DFT-r2SCAN run on monoclinic Sr₆SSe₃Te₂ (C2/m) finished: cell volume (24 atoms) = 781.9 Å³, volume per atom = 32.58 Å³
DFT-PBEsol run on CsCdTlCl6 (P312) finished: cell volume = 305.1 Å³, number of formula units Z = 1
MACE-MPA-0 (machine-learned potential) run on A15 V₃Sb (Pm-3n) finished: cell volume (Z = 2) = 121.1 Å³
PET-OMat-S (machine-learned potential) run on hexagonal CoSb₆Te₂ (P-62m) finished: cell volume = 243.1 Å³, number of atoms in the cell = 9
MACE-MPA-0 (machine-learned potential) run on Nb2TiO6 (C2/c) finished: cell volume = 411.5 Å³, number of atoms in the cell = 36
DFT-r2SCAN run on tetragonal yttrium oxyfluoride finished: cell volume (Z = 2) = 80.10 Å³
DFT-r2SCAN run on rhombohedral IO₃ (diiodine hexaoxide) (R-3) finished: cell volume (hexagonal axes, 24 atoms) = 305.0 Å³, volume per atom = 12.71 Å³
DFT-r2SCAN run on tetragonal MnCoAl₅ (P4/mmm) finished: cell volume (Z = 1) = 103.0 Å³
PBEsol+D3(BJ) run on zinc-blende GaN (F-43m) finished: cell volume (8 atoms) = 89.60 Å³
DFT-r2SCAN run on TiTaN (P3m1) finished: cell volume (Z = 1) = 38.31 Å³
DFT-PBEsol run on Sc2AsSb (R-3m) finished: cell volume (hexagonal axes, 12 atoms) = 264.9 Å³, volume per atom = 22.07 Å³
r2SCAN+rVV10 run on triclinic ordered InSe₀.₅S₂.₅ (P1) finished: cell volume (8 atoms) = 215.8 Å³, volume per atom = 26.98 Å³
DFT (LDA) run on cubic PdZn₂ (Fm-3m) finished: cell volume = 192.9 Å³, number of atoms in the cell = 12
DFT-r2SCAN run on tetragonal Ba₂HfTi₄O₇N₂ (I4/mmm) finished: cell volume = 803.8 Å³, number of atoms in the cell = 64
Stillinger-Weber (force field) run on trigonal HgZnTe₂ (P3m1) finished: cell volume = 123.5 Å³, number of formula units Z = 1
CHGNet 0.3.0 (machine-learned potential) run on monoclinic Li₂TiO₃ (lithium metatitanate) (C2/c) finished: cell volume = 214.8 Å³, number of atoms in the cell = 24